Task: estimate the DFT-PBEsol result for BaPTe$_3$ in P2$_1$/c.
Answer: unit cell volume 668.2 Å³, number of atoms in the cell 20 and volume per atom 33.41 Å³

Q: What does vdW-DF3-opt2 give for CdTeSe$_2$ in C2/m?
A: The unit cell volume (Z = 2) is 211.3 Å³.

Task: estimate the PET-OMat-S (machine-learned potential) result for MnWSi$_2$ in Amm2.
Answer: unit cell volume 104.8 Å³ and number of formula units Z 2

Task: estimate the DFT-PBEsol result for Ba$_2$IrAu in R3m.
Answer: unit cell volume (hexagonal axes, Z = 3) 445.4 Å³

Task: estimate the DFT-r2SCAN result for chalcopyrite BeGeP$_2$.
Answer: unit cell volume 279.5 Å³ and number of formula units Z 4

Q: What does MS1 give for Cs$_2$NaCdF$_6$ in Fm$\bar{3}$m?
A: The unit cell volume is 737.3 Å³ and the number of formula units Z is 4.

Q: What does PBE+U give for Ca$_2$Ni$_3$F$_{12}$ in R$\bar{3}$?
A: The unit cell volume (hexagonal axes) is 694.1 Å³, the number of formula units Z is 3 and the volume per atom is 13.61 Å³.

Q: What does r²SCAN+rVV10 give for Th$_7$Te$_{12}$ in P$\bar{6}$?
A: The unit cell volume is 591.5 Å³ and the number of formula units Z is 1.

Q: What does r²SCAN+rVV10 give for HNO$_3$ in P2$_1$/c?
A: The unit cell volume (Z = 8) is 404.8 Å³.

Task: estimate the Stillinger-Weber (force field) result for Zn$_8$Se$_2$TeS$_5$ in Pm.
Answer: unit cell volume 349.4 Å³ and number of atoms in the cell 16

Q: What does rev-vdW-DF2 give for TiPt$_4$Te$_6$Se$_4$ in P3m1?
A: The unit cell volume (15 atoms) is 355.7 Å³.

Task: estimate the MACE-MPA-0 (machine-learned potential) result for Ca$_2$MgCo$_2$ in C2/m (remark: doubtful: it relaxed to a cell whose proportions differ from the given one's by over 8%).
Answer: unit cell volume (Z = 2) 216.9 Å³

Task: estimate the vdW-DF-cx result for NbSe$_2$Br$_2$ in P$\bar{1}$.
Answer: unit cell volume (10 atoms) 256.2 Å³

Task: estimate the r²SCAN+U+rVV10 result for inverse spinel copper(II) gallate in Imma.
Answer: unit cell volume (28 atoms) 283.6 Å³ and volume per atom 10.13 Å³

Task: estimate the optPBE-vdW result for BiCl$_3$ (bismuth chloride) in Pmmn.
Answer: unit cell volume 237.1 Å³, number of atoms in the cell 8 and volume per atom 29.64 Å³

Q: What does PBE+U give for LiZnCrF6 in P-31c?
A: The unit cell volume (Z = 2) is 201.1 Å³.

Q: What does DFT-r2SCAN give for YZn$_8$Ti$_7$F$_{48}$ in R$\bar{3}$?
A: The unit cell volume (hexagonal axes) is 2523 Å³ and the number of formula units Z is 3.

Q: What does vdW-DF2 give for alpha-Sn in Fd-3m?
A: The unit cell volume (8 atoms) is 324.7 Å³ and the volume per atom is 40.59 Å³.

Q: What does r²SCAN+rVV10 give for Ag$_2$TaSbO$_6$ in R$\bar{3}$?
A: The unit cell volume (hexagonal axes, Z = 3) is 355.2 Å³ and the volume per atom is 11.84 Å³.

Q: What does r²SCAN+U+rVV10 give for In$_2$Ti$_5$O$_{11}$ in P$\bar{1}$?
A: The unit cell volume is 597.6 Å³ and the number of formula units Z is 2.

Task: estimate the r²SCAN+rVV10 result for Ag$_2$CaSiS$_4$ in I$\bar{4}$2m.
Answer: unit cell volume (Z = 2) 331.5 Å³ and volume per atom 20.72 Å³

Q: What does rev-vdW-DF2 give for GeAs$_4$Te$_7$ in P$\bar{3}$m1?
A: The unit cell volume (12 atoms) is 333.2 Å³.

Q: What does DFT-PBEsol give for θ-Al$_2$Cu in I4/mcm?
A: The unit cell volume is 173.1 Å³, the number of atoms in the cell is 12 and the volume per atom is 14.43 Å³.

Q: What does DFT-r2SCAN give for TaMnRu$_2$ in P4/mmm?
A: The unit cell volume (Z = 1) is 58.70 Å³ and the volume per atom is 14.67 Å³.

Q: What does HSEsol give for ZrPtSn in P-62m?
A: The unit cell volume is 173.7 Å³, the number of atoms in the cell is 9 and the volume per atom is 19.30 Å³.

Task: estimate the DFT-PBEsol result for RbCoPBr in Cc.
Answer: unit cell volume (Z = 4) 441.7 Å³

Q: What does DFT-HSE06 give for tetragonal double perovskite Sr$_2$GaSbO$_6$?
A: The unit cell volume is 243.0 Å³ and the number of atoms in the cell is 20.

Task: estimate the TM result for Ba$_2$ScTiO$_6$ in Fm$\bar{3}$m.
Answer: unit cell volume (40 atoms) 547.7 Å³

Task: estimate the DFT-PBEsol result for Y$_2$Pd$_2$In in P4/mbm.
Answer: unit cell volume 213.1 Å³ and number of atoms in the cell 10

Q: What does DFT-PBEsol give for CaPtAl$_4$ in Cmcm?
A: The unit cell volume is 443.4 Å³ and the number of atoms in the cell is 24.

Q: What does r²SCAN+U give for V$_2$O$_4$F in Cc?
A: The unit cell volume (28 atoms) is 397.3 Å³.

Task: estimate the DFT-r2SCAN result for CsNdCdTe$_3$ in Cmcm.
Answer: unit cell volume (Z = 4) 958.3 Å³